formula; space group; system; functional; remark; surface energy σ [J m-2]
Na2MgPb; P63/mmc; (0001) surface; r2SCAN; -; 0.2
Sc2GeTe; R3m; (11-20) surface, 4.0 Å film; r2SCAN; doubtful: it includes the strain energy of another functional's geometry; 1.0
TiHf₃N₄; Pm3̄m; (110) surface, terminated by half a layer of Hf₂N₂ over HfTiN₂; r2SCAN; -; 2.2
La₂Sr₃Te₁₀; I4/mmm; (114) surface; r2SCAN+rVV10; -; 0.5
Hg₂GeO₄; Fddd; (111) surface, terminated by Hg over O; r2SCAN; -; 0.6
Ca3FeN3; Cmcm; (001) surface, 9.9 Å film; PBEsol; -; 0.9
Bi₂Ni₂Pr; P4/nmm; (104) surface, no spin; r2SCAN+rVV10; -; 1.0
Cd3BeSe4; P-43m; (100) surface, ending in half a plane of Cd over 2 Se; r2SCAN+rVV10; -; 0.7
NiVSi; Pnma; (010) surface, 5.3 Å film; r2SCAN; doubtful; 2.5
VS₃; Pnnm; (100) surface; r2SCAN; -; 0.5
In₂Te; C2/m; (110) surface, 12.4 Å film; optB88-vdW; doubtful: it includes the strain energy of another functional's geometry; 0.4
Ti₃Se₄; P6₃/m; (112̄0) surface; r2SCAN; -; 0.5
ZnMg₃O₄; Cm; (010) surface, 8.2 Å film; rigid-ion Morse (force field); -; 1.3
AlGa₂Ni₄Y; R3̄m; (112̄0) surface, 6.0 Å film; r2SCAN; -; 1.7
Sn₂Cd₂As₃P; C2; (201) surface; r2SCAN+rVV10; -; 0.8
ZrKS₂; R3̄m; (101̄7) surface; r2SCAN; -; 0.4
AlHf₃N; Cmcm; (130) surface, terminated by Al over 3 Hf; r2SCAN; -; 1.9
NaCl-type HgO; -; (111) surface; r2SCAN+rVV10; perhaps lowered by a distortion; 1.8
Y2FeCrO6; P21/c; (111) surface, ending in O over 3 O; r2SCAN+U; -; 1.5
TaTiYO₆; Cm; (010) surface; r2SCAN; -; 1.1
La₄O₅Te; I4̄m2; (001) surface; r2SCAN; -; 0.7
TaCuSi; P-62m; (11-21) surface; r2SCAN; -; 1.9
MgMnB4; Pbam; (101) surface; r2SCAN; -; 2.4
AuHg₂CsSi₂Te₆; P2/c; (010) surface; r2SCAN+rVV10; -; 0.1